First-principles data

Cu$_2$LaMg (Fm$\bar{3}$m) (+1.2% biaxial strain in the (111) plane) was studied in r²SCAN-L, where its density of states within about 0.2 eV of the Fermi level equals 0.781 states/eV per atom, its mean Fermi velocity equals 3.990 10⁵ m/s and its mean in-plane stress, positive in tension equals 0.188 GPa.

Within r²SCAN+U, CeCrB$_2$O$_6$ (R$\bar{3}$) (at 600 K) is found to have a median free path (heat carriers) of 14 nm, a median speed (heat carriers) of 3.4 km/s and a median lifetime (heat carriers) of 4.3 ps.

Within vdW-DF3-opt1, YNiSi2 (Amm2) is found to have a volume of 19 Å³/atom.

ZnPtTi$_4$ (Cmmm) (on the lattice of Hf4PtZn) was studied in HSE06, where its calculated band gap equals 0.0 eV.